Computed values

We ran r2SCAN+rVV10 on C<sub>16</sub>H<sub>12</sub> in P2<sub>1</sub>/c and found that its energy above hull is 252 meV/atom, its cohesive energy is 5.29 eV/atom and its density is 1.30 g/cm³.
When Rb2Pb(CO3)2 in R-3m is calculated with r²SCAN, the energy above hull is 16 meV/atom, the cohesive energy is 5.02 eV/atom, the density is 4.66 g/cm³ and the formation energy with spin-orbit coupling is -1.665 eV/atom.
We ran r²SCAN on zinc platinocyanide (ZnPt(CN)<sub>4</sub>) in P4<sub>2</sub>/mcm and found that its energy above hull is 225 meV/atom, its cohesive energy is 5.58 eV/atom, its density is 3.14 g/cm³ and its formation energy with spin-orbit coupling is 0.097 eV/atom.
We ran r2SCAN+rVV10 on Ba<sub>2</sub>YAlSe<sub>5</sub> in P-1 and found that its energy above hull is 0.0 meV/atom, its cohesive energy is 4.94 eV/atom and its density is 4.97 g/cm³.
We ran r2SCAN+U on Sr2HfMoO6 in P21/c and found that its energy above hull is 7 meV/atom, its density is 6.82 g/cm³ and its formation energy with spin-orbit coupling is -3.181 eV/atom.
When Bi<sub>2</sub>MnS<sub>4</sub> in Fd-3m is calculated with r2SCAN+rVV10, the energy above hull is 49 meV/atom, the cohesive energy is 3.57 eV/atom, the density is 5.64 g/cm³ and the formation energy with spin-orbit coupling is -0.492 eV/atom.
We ran r2SCAN+rVV10 on SnGe<sub>2</sub>F<sub>6</sub> in C2/c and found that its energy above hull is 81 meV/atom, its cohesive energy is 4.13 eV/atom, its density is 4.38 g/cm³ and its formation energy with spin-orbit coupling is -2.250 eV/atom.
We ran r²SCAN on Cs<sub>2</sub>CuF<sub>4</sub> in Cmce and found that its energy above hull is 0.0 meV/atom, its cohesive energy is 3.80 eV/atom and its density is 4.93 g/cm³.
When KAuH<sub>2</sub> in Pnma is calculated with r²SCAN, the energy above hull is 22 meV/atom, the cohesive energy is 2.52 eV/atom, the density is 5.07 g/cm³ and the formation energy with spin-orbit coupling is -0.285 eV/atom.
When Rb4Pm3TmS8 in R-3m is calculated with r2SCAN+rVV10, the energy above hull is 6 meV/atom and the density is 4.46 g/cm³.
We ran r2SCAN+U on ScTiO<sub>3</sub> in R-3 and found that its energy above hull is 33 meV/atom and its density is 4.17 g/cm³.
When K<sub>4</sub>Pd(PO<sub>4</sub>)<sub>2</sub> in C2/m is calculated with r²SCAN, the energy above hull is 6 meV/atom, the cohesive energy is 4.66 eV/atom and the density is 2.99 g/cm³.